DFT results

Calculations on YI3 (space group R-3) with MACE-MPA-0+D3(BJ) (machine-learned potential) yield a unit cell volume (hexagonal axes) of 996.3 Å³, a number of formula units Z of 6 and a volume per atom of 41.51 Å³. Calculations on Li2CdGeS4 (space group Pmn21) with PBE yield a unit cell volume (16 atoms) of 349.8 Å³ and a volume per atom of 21.86 Å³. Calculations on AgF₆MgV (space group Imma) with PBE yield a unit cell volume (Z = 4) of 566.3 Å³. With r2SCAN+U, we obtain for Bi₂CoO₆Rh (space group P2₁/c) a unit cell volume (20 atoms) of 245.0 Å³.